First-principles data

ZnPd3Ca2Si4 in P-4m2 by r²SCAN -> ρ × λ (worst axis) 21.2 ×10⁻¹⁶ Ω m²
AuPdBa4 in P4/mmm by r²SCAN -> CIE 1976 lightness 70, CIELAB a* (+ red, − green) 18, colour coordinate b* 35, C* (CIELAB color) 39